Calculated properties

- CuPtF$_{6}$ (Cc): r²SCAN Cu-projected mean phonon frequency 205 1/cm, Pt-projected mean phonon frequency 193 1/cm, F-projected mean phonon frequency 335 1/cm
- α-quartz silica (P3$_{2}$21), defect pair of carbon at the oxygen position and phosphorus at the silicon position: r²SCAN (remark: C_O–P_Si(-1) is lower with its parts further apart) E$_{bind}$ for C$_{O}^{-2}$ + P$_{Si}^{+1}$ ⇌ (C$_{O}$–P$_{Si}$)$^{-1}$ (positive = bound) 3.19 eV
- Ca$_{3}$Ag$_{4}$Sn$_{4}$ (Immm): r²SCAN resistivity × MFP, worst axis 104 ×10⁻¹⁶ Ω m²
- ZrTi2Pd4Sb4 (I-42m): r²SCAN electron DOS effective mass 4.2 m₀, effective conduction band density of states (300 K) 2.2e+20 cm^-3, ΔE to next CB 0.00 eV, m$_{h}$* 0.98 m₀, hole DOS mass m$_{dh}$ 2.6 m₀, valence band effective density of states N$_{v}$ at 300 K 1e+20 cm^-3
- Fe$_{3}$Si deposited on GaN(0001): r2SCAN with HSE06 band edges (remark: this method failed its lab check) n-type Schottky barrier height 1.37 eV, p-type Schottky barrier height 1.78 eV
- In2Sn3S7 (P21/m), (102) surface: r2SCAN+rVV10 valence band maximum below the vacuum level 5.44 eV
- AlB$_{2}$N$_{3}$ (I$\bar{4}$m2): HSE06+BSE lowest direct exciton binding energy 0.335 eV, BSE refractive index at 589 nm 2.184
- ordered ScSe$_{0.8}$S$_{0.2}$ (I4/m): r²SCAN luminous transmittance T$_{lum}$ for a 10 nm thin film 70 %, width of the hyperbolic frequency range 0.00 eV, average interband contribution to Im(ε) in the 800–2500 nm range 30
- Al$_{4}$SnO$_{7}$ (Pmn2$_{1}$), fluorine at the oxygen position, Wyckoff site 4b, x = 0.15, y = 0.2, z = 0.66, growth conditions minimizing the defect formation energy: r2SCAN with HSE06 band edges formation energy in the +1 charge state with the Fermi level at the valence band maximum -1.68 eV, formation energy in the 0 charge state with the Fermi level at the valence band maximum 2.00 eV, formation energy in the -1 charge state with the Fermi level at the valence band maximum 6.28 eV
- La2O2(SO4) (C2/c): SCAN atomic volume 13.6 Å^3/atom
- Y$_{2}$Ru$_{2}$Ir$_{3}$B$_{4}$ (Fmmm): r²SCAN PDOS(E$_{F}$) of yttrium 4d orbitals per eV per atom of Y 0.41, PDOS(E$_{F}$) of ruthenium 4d orbitals per eV per atom of Ru 1.25, PDOS(E$_{F}$) of iridium 5d orbitals per eV per atom of Ir 0.36, PDOS(E$_{F}$) of boron 2p orbitals per eV per atom of B 0.25
- TaNb8 (I4/mmm), (100) surface, 19.6 Å film: r²SCAN specific surface energy 2.44 J m⁻²
- Al$_{7}$P$_{3}$As$_{3}$Sb (R3m): PBEsol elastic stiffness coefficient c$_{44}$ 34.43 GPa, Poisson's ratio (Hill) 0.272, Vickers hardness (empirical model) 6.008 GPa, longitudinal sound velocity v$_{l}$ (polycrystalline) 6.208 km/s, polycrystalline shear wave velocity 3.474 km/s, Debye temperature Θ$_{D}$ from the average sound velocity 407.1 K
- Tc(SO$_{4}$)$_{2}$ (C2/c): r2SCAN+rVV10 minimum sulfur–oxygen bond distance d$_{min}$ 1.41 Å, minimum technetium–oxygen bond distance d$_{min}$ 2.02 Å
- stannite copper zinc germanium selenide, titanium at the germanium position, on 1 of 4 sublattice sites: HSE06 (remark: doubtful: it includes the strain energy of another functional's geometry) substitutional energy -2.00 eV
- Mg$_{5}$CuIn$_{4}$ (P4/mmm): r²SCAN width of the hyperbolic frequency range 0.00 eV, average interband contribution to Im(ε) in the 800–2500 nm range 40
- Y$_{3}$NiCu$_{2}$Al$_{3}$ (P$\bar{6}$2m): MACE-MPA-0 (machine-learned potential) lowest q = 0 optical phonon frequency ν$_{opt}$ (minus sign if imaginary) 107.3 1/cm
- CaCuGe$_{2}$ (Cmcm), (131) face: r²SCAN E$_{vac}$ − E$_{F}$ 3.86 eV
- SrIn$_{2}$SnBr$_{6}$ (R3): r2SCAN+rVV10 shifted to the HSE06 gap n$_{⊥c}$ (λ = 589 nm) 2.21, refractive index along the c axis at 589 nm 2.16
- Y$_{3}$NiAl$_{3}$ (C2/m): r²SCAN principal component of the electric field gradient at the nickel site 1.60 ×10²¹ V/m², EFG asymmetry (Ni) 0.44, modulus of the nickel nuclear quadrupole coupling e²Qq/h 6.28 MHz, highest Ni NQR frequency 3.24 MHz
- CaMg$_{6}$Ga$_{6}$ (Immm): r²SCAN imaginary part of the interband dielectric function at 0.5 eV 175, imaginary part of the interband dielectric function at 0.75 eV 97, imaginary part of the interband dielectric function at 1 eV 50, imaginary part of the interband dielectric function at 1.25 eV 36, imaginary part of the interband dielectric function at 1.5 eV 26, imaginary part of the interband dielectric function at 2 eV 17
- V$_{4}$SnC$_{2}$Se (P$\bar{6}$m2): HSE06 theoretical band gap 0.00 eV
- a-Al$_{2}$O$_{3}$–crystalline W$_{3}$NbC$_{4}$ interface, interfacial oxygen 7 nm⁻²: r2SCAN with HSE06 band edges (remark: a learned potential made the glass; doubtful) p-type Schottky barrier height 3.519 eV
- Cs$_{5}$CuSb$_{2}$ (R$\bar{3}$m): r²SCAN atomic volume 44.8 Å^3/atom
- La$_{3}$Rh$_{2}$Pd$_{2}$Ge$_{4}$ (Immm): r²SCAN formation energy -0.94 eV atom⁻¹
- Pt$_{2}$CuIn (P4/mmm): PBEsol + spin-orbit coupling superconducting transition temperature for μ* = 0.10 0.00 K, superconducting transition temperature for μ* = 0.16 0.00 K
- HgCd2Te2Se (Cmc21), Li on Cd's site: r2SCAN+rVV10 with HSE06 band edges (0/-1) level relative to the valence band maximum 0.03 eV, (0/-1) level's depth below the conduction band minimum 0.98 eV
- LaRh4Sn (F-43m): r²SCAN principal component of the electric field gradient at the lanthanum site 0.00 ×10²¹ V/m², principal component of the electric field gradient at the rhodium site -1.81 ×10²¹ V/m², EFG asymmetry (Rh) 0.00, principal component of the electric field gradient at the tin site 0.00 ×10²¹ V/m²
- Ca$_{2}$PtGe (Amm2): r²SCAN real part ε$_{1}$ of the complex permittivity for 633 nm light 2.3, imaginary part of the dielectric constant at a wavelength of 633 nm 13
- Ca$_{2}$La$_{3}$Sb$_{3}$ (P6$_{3}$/mcm): r2SCAN+rVV10 shear elastic modulus 29.7 GPa, Young's modulus of elasticity 74.6 GPa, Poisson's ratio σ 0.26, calculated density 5.66 g/cm^3, bulk modulus (K) 50.7 GPa, universal elastic anisotropy (A$_{U}$) 0.28
- CrSbI$_{6}$ (C2): HSE06 theoretical E$_{g}$^dir 1.59 eV, theoretical SOC-corrected band gap 1.37 eV
- AgZn3Al (Cm): r²SCAN elastic modulus c$_{11}$ 155 GPa, elastic modulus c$_{12}$ 83.7 GPa, elastic modulus c$_{13}$ 69.1 GPa, elastic modulus c$_{22}$ 110 GPa, elastic modulus c$_{23}$ 78.1 GPa, elastic modulus c$_{33}$ 124 GPa